Crystal & Symmetry & System & measured & Method & Remark & Result \\
\hline
Hf₆FeGe₂ & P6̄2m, No. 189 & - & - & r²SCAN & - & molecular-field ordering temperature 382 K; Weiss temperature θW 382 K; magnon energy bandwidth 159 meV \\
TaMnPd₆ & P4/mmm, No. 123 & - & - & r²SCAN & - & elastic modulus c11 270 GPa; elastic modulus c12 150 GPa; elastic modulus c13 146 GPa; elastic modulus c33 258 GPa; elastic modulus c44 108 GPa; elastic modulus c66 112 GPa \\
InGaZnO4 & P2/m & Li on Zn's site next to interstitial F, an ordered alloy & - & HSE & Li_Zn–F_i can rearrange into a lower defect; F_i(+1) can rearrange into a lower defect; F_i can rearrange into a lower defect & E_bind (energy cost of separating the pair) for (Li_Zn-Fᵢ)• formed from Li_Zn× + Fᵢ• 0.47 eV \\
Ba₂ZnBiAs & P2₁/m, No. 11 & at a temperature of 300 K & - & r²SCAN+rVV10 & - & ω at 50% κph accumulation 29 1/cm; ω at 90% κph accumulation 72 1/cm \\
NaAgRhF₆ & P4₂nm, No. 102 & - & - & r²SCAN & - & Ag atomic magnetic moment μ(Ag) 0.24 μB; Rh atomic magnetic moment μ(Rh) 0.38 μB \\
MgIr₆Si₄ & P6̄m2, No. 187 & - & - & r²SCAN & - & real part of the dielectric function at 633 nm 4.9; imaginary part of the dielectric constant at a wavelength of 633 nm 19 \\
Hf₂CoAl₈ & P4/mmm, No. 123 & - & - & r²SCAN & - & near-Fermi-level density of states (DOS, window half-width ≈ 0.4 eV) 0.354 states/eV per atom \\
Ag₃TeBr₂Cl₆ & C2/m, No. 12 & - & - & r²SCAN+rVV10 & - & total magnetic moment per atom 0.04 μB/atom \\
SrMnPuO6 & P-31c & - & - & r²SCAN+U & - & Mn atomic magnetic moment μ(Mn) 2.59 μB; Pu atomic magnetic moment μ(Pu) 2.18 μB \\
Hf₂Pd₉Zn & P4/mmm, No. 123 & - & - & r²SCAN & - & Fermi-level density of states 0.48 per eV per atom \\
Mg(H₂PO₄)₂·2H₂O & P2₁/c, No. 14 & p-type carriers & - & r²SCAN + spin-orbit coupling & The holes are so heavy that they may hop rather than move in bands, which the calculation assumes & S (900 K, doping 1e+18 cm⁻³) 843 uV/K; S (900 K, doping 1e+19 cm⁻³) 645 uV/K; S (900 K, doping 1e+20 cm⁻³) 446 uV/K; S (900 K, doping 1e+21 cm⁻³) 245 uV/K \\
GaAlN₂ & Pmc2₁, No. 26 & point defect N_Al & - & r²SCAN with HSE06 band edges & - & ZPL energy for hole capture by the 0 charge state 2.31 eV; Franck–Condon relaxation energy on hole trapping by the 0 charge state 0.55 eV; average phonon energy for hole capture in charge state 0 67 meV; HR factor S, lower limit (h⁺ capture, charge state 0) 8.3; classical NMP hole-capture barrier (initial charge state 0) 1.40 eV; emission maximum assuming radiative hole capture by a center of charge 0 1.76 eV \\
Au₃Bi₄ & C2/m, No. 12 & - & - & r²SCAN+rVV10 & - & C_abs/V of a small sphere in water (400–700 nm) 9.3 μm²/μm³; C_abs/V of a small sphere in water (700–1350 nm) 2.1 μm²/μm³ \\
In₃BN₂P₂ & P4̄m2, No. 115 & under biaxial strain of -0.75% in the (001) plane & - & HSE & - & atomic volume 16.5 Å³/atom \\
La₂ZnFeO₆ & C2/m, No. 12 & - & - & r²SCAN & - & bulk modulus B0 154 GPa \\
Cs₃Rb₂CuBiSb & R3m, No. 160 & external pressure of 6 GPa & - & r²SCAN & - & theoretical bandgap energy 1.26 eV \\
HfTi₃C₂Se₂ & P3m1, No. 156 & - & - & r²SCAN & - & elastic modulus c11 320 GPa; elastic modulus c12 84.2 GPa; elastic modulus c13 93.2 GPa; elastic modulus c33 336 GPa; elastic modulus c44 138 GPa; elastic modulus c14 -4.3 GPa \\
copper(II) sulfide on top of AlGaN₂(0001) & - & - & - & r²SCAN & - & interface energy per unit area 0.93 J/m2 \\
beta-tin(II) diphosphate & - & - & Sn2P2O7 (amorphous): density = 4.009 g/cm³ (289.6 K, amorphous powder) & r²SCAN & - & energy above the hull (EAH) 25 meV/atom; crystal binding energy relative to isolated atoms 5.05 eV/atom; crystal density 4.09 g/cm³; formation energy with SOC -2.030 eV/atom \\
La₃Si₂O₈Cl & C2/c, No. 15 & - & - & r²SCAN & - & mean net atomic charge of La from Bader analysis 2.25 e; mean net atomic charge of Si from Bader analysis 3.29 e; mean net atomic charge of O from Bader analysis -1.57 e; mean net atomic charge of Cl from Bader analysis -0.75 e \\
Sr2BiGeSe5 & Cmc21 & - & - & r²SCAN+rVV10 & - & ⟨V_Bader⟩(Sr) 19.8 Å^3; ⟨V_Bader⟩(Bi) 24.4 Å^3; ⟨V_Bader⟩(Ge) 17.1 Å^3; ⟨V_Bader⟩(Se) 33.7 Å^3 \\
Ta₄NbMo & C2/m, No. 12 & - & - & r²SCAN & - & spectral reflectance R(λ) at 450 nm 50 %; spectral reflectance R(λ) at 550 nm 48 %; spectral reflectance R(λ) at 633 nm 51 %; spectral reflectance R(λ) at 650 nm 52 % \\
zinc tin diarsenide & P4̄m2, No. 115 & - & - & r²SCAN + spin-orbit coupling & - & magnitude of the valence-band spin splitting 0.00 meV; valence-band spin-splitting coefficient α 0.83 eV Å; SOC-induced conduction-band spin splitting 0.00 meV; SOC-induced spin-splitting parameter α (conduction band) 0.74 eV Å \\
C₁₆H₁₂F₂N₂O & P1̄, No. 2 & - & - & r²SCAN+rVV10 shifted to the HSE06 gap & - & refractive index n at 24° from [100] (λ = 589 nm) 1.72; refractive index (589 nm, 62° from c) 1.91; n (λ = 589 nm, E at 44° to b) 2.07 \\
LuMn₆AlGe₅ & P6̄m2, No. 187 & double counting: fixed, bands: r2scan, kelvin: 600 & - & r²SCAN+DMFT at 600 K with a fixed double counting, paramagnetic, with an assumed rate for phonons & - & DMFT resistivity at 600 K 192 μΩ-cm; Seebeck coefficient S of the paramagnetic phase at T = 600 K from DMFT -3 uV/K \\
Nb₂V₂Pt & P2/m, No. 10 & (1,1) superlattice & - & r²SCAN & - & formation enthalpy -0.21 eV/atom \\
In₂NP & P3m1, No. 156 & neutral point defect V_In (site 4 of 6), 36-atom supercell, referenced to the pure elements & - & WC & doubtful: it includes the strain energy of another functional's geometry & energy of formation 4.35 eV \\
HfZr₂Ni₄As₄ & Pm, No. 6 & - & - & r²SCAN & - & elastic modulus c11 219 GPa; elastic modulus c12 96.2 GPa; elastic modulus c13 99.3 GPa; elastic modulus c22 232 GPa; elastic modulus c23 112 GPa; elastic modulus c33 253 GPa \\
RbO(001) [Immm]/silver aluminate (101̄0) [P6₃/mmc] interface & - & - & - & r²SCAN+rVV10 & - & interface separation energy 0.401 J/m2; shortest film–substrate distance 3.01 angstrom; interface dipole barrier -2.51 eV \\
Pd₅AuZn₆ & Cmmm, No. 65 & - & - & r²SCAN & - & atomic volume 14.2 Å³/atom \\
SrGaF₅ & C2/c, No. 15 & CB electrons & - & HSE06 + spin-orbit coupling & - & S (600 K, doping 1e+18 cm⁻³) -509 uV/K; S (600 K, doping 1e+19 cm⁻³) -313 uV/K; S (600 K, doping 1e+20 cm⁻³) -135 uV/K \\
Y₃NiAl₅ & P6̄2m, No. 189 & - & - & r²SCAN & - & mean net atomic charge of Y from Bader analysis 1.50 e; mean net atomic charge of Ni from Bader analysis -1.98 e; mean net atomic charge of Al from Bader analysis -0.50 e \\